DFT results

PdTlKBr4 in Pmmm by r2SCAN+rVV10 => unit-cell volume (Z = 1) 231.0 Å³, volume per atom 33.00 Å³
Ca2Ga2In in Immm by DFT-PBEsol => conventional cell volume (10 atoms) 242.5 Å³, volume per atom 24.25 Å³
Hg4Y2Ba in Immm by DFT-HSE06 => cell volume V (14 atoms) 396.3 Å³, volume per atom 28.31 Å³
Hf8MnZn7F48 in R-3 by PBE0 => unit cell volume (hexagonal axes, Z = 3) 3147 Å³
Bi2PdSr3 in Pnma by r2SCAN+rVV10 => unit cell volume (24 atoms) 791.8 Å³
CeCu2SiGe in I4mm by DFT-PBE => unit cell volume 170.5 Å³, number of atoms in the cell 10
Rb2AcNpSe4 in P2/m by r2SCAN+rVV10 => unit cell volume 272.0 Å³, number of atoms in the cell 8
NbW2 in Cmcm by DFT-r2SCAN => unit-cell volume (12 atoms) 198.0 Å³, volume per atom 16.50 Å³